First-principles data

When monoclinic NbS4Y [No. 15] is calculated with MACE-MPA-0 (machine-learned potential), the cell volume (24 atoms) is 528.0 Å³.
We ran SCAN on cubic MgNZr3 [No. 221] and found that its cell volume is 91.75 Å³, its number of atoms in the cell is 5 and its volume per atom is 18.35 Å³.
We ran PBEsol on C15 Pt2Y and found that its cell volume (24 atoms) is 438.1 Å³ and its volume per atom is 18.25 Å³.
We ran PET-OMAD-S+D3(BJ) (machine-learned potential) on rhombohedral PbS5Zn4 [No. 160] and found that its cell volume (hexagonal axes, Z = 3) is 623.6 Å³.
When trigonal AlAsInP [No. 156] is calculated with SCAN, the cell volume is 96.30 Å³ and the number of atoms in the cell is 4.
When rhombohedral MoO6V3 [No. 146] is calculated with r2SCAN+rVV10, the cell volume (hexagonal axes) is 306.0 Å³ and the number of atoms in the cell is 30.
We ran LDA on rhombohedral F6GaY [No. 148] and found that its cell volume (hexagonal axes, Z = 3) is 315.8 Å³.
When tetragonal AsBaRu [No. 129] is calculated with PET-OMat-S (machine-learned potential), the cell volume (Z = 2) is 178.5 Å³ and the volume per atom is 29.75 Å³.
We ran r2SCAN on ScIn2AlN4 [Amm2] and found that its cell volume (16 atoms) is 222.8 Å³.
We ran rVV10 on C10H8As3O6V [C2] and found that its cell volume (56 atoms) is 728.0 Å³.
We ran r2SCAN on AlBO3 [Cc] and found that its cell volume is 201.0 Å³ and its number of atoms in the cell is 20.
When Cd2Mn3O8 [C2/m] is calculated with PET-OMat-S (machine-learned potential), the cell volume (Z = 2) is 308.4 Å³.
We ran PBE on orthorhombic Ag12SbSn3 [No. 25] and found that its cell volume (16 atoms) is 312.3 Å³.
We ran PBEsol on tetragonal Al5NiRhRu3 [No. 99] and found that its cell volume (10 atoms) is 129.0 Å³.
When rhombohedral LiMgO6TaTi [No. 146] is calculated with r2SCAN, the cell volume (hexagonal axes, Z = 3) is 311.7 Å³.
We ran r2SCAN on hexagonal NiSe [P63/mmc] and found that its cell volume (4 atoms) is 60.78 Å³ and its volume per atom is 15.20 Å³.
We ran TPSS on fcc molybdenum and found that its cell volume (4 atoms) is 63.50 Å³.
When cubic germanium(II) sulfide [No. 216] is calculated with r2SCAN, the cell volume is 220.8 Å³ and the number of formula units Z is 4.
When MoSi2-type Al2Fe [No. 139] is calculated with r2SCAN, the cell volume is 75.90 Å³ and the number of atoms in the cell is 6.
When rhombohedral BrILiRb [No. 160] is calculated with PBEsol, the cell volume (hexagonal axes) is 389.2 Å³, the number of atoms in the cell is 12 and the volume per atom is 32.43 Å³.
When monoclinic GeMg2N4Si [No. 7] is calculated with PET-MAD-S 1.6+D3(BJ) (machine-learned potential), the cell volume is 176.8 Å³ and the number of formula units Z is 2.
We ran r2SCAN on B1 scandium(III) nitride and found that its cell volume (8 atoms) is 90.96 Å³ and its volume per atom is 11.37 Å³.
When orthorhombic BaP2RhTi [No. 22] is calculated with r2SCAN-L, the cell volume is 416.1 Å³ and the number of formula units Z is 4.
When Cs2LiH3 [P4/mmm] is calculated with r2SCAN, the cell volume (6 atoms) is 138.5 Å³.
We ran PBE on Mg2C2O3Te3 [C2] and found that its cell volume is 486.2 Å³ and its number of atoms in the cell is 20.
When orthorhombic NV2Zr [No. 65] is calculated with SevenNet-l3i5 (machine-learned potential), the cell volume (Z = 2) is 110.7 Å³.
We ran r2SCAN+U on orthorhombic CuIn2O6Ti [No. 59] and found that its cell volume is 235.2 Å³, its number of formula units Z is 2 and its volume per atom is 11.76 Å³.
We ran vdW-DF2 on Mo2RhCu [P4/mmm] and found that its cell volume (4 atoms) is 61.74 Å³.
When tetragonal CInTi2Y [No. 123] is calculated with r2SCAN, the cell volume is 89.40 Å³ and the number of formula units Z is 1.
When tetragonal MgNbNi2 [No. 123] is calculated with r2SCAN, the cell volume (Z = 1) is 55.46 Å³ and the volume per atom is 13.87 Å³.
When monoclinic Ba2K3O6Tc [No. 12] is calculated with r2SCAN, the cell volume is 424.6 Å³ and the number of formula units Z is 2.
When tetragonal CoCu3 [No. 139] is calculated with HSE06, the cell volume (8 atoms) is 97.57 Å³.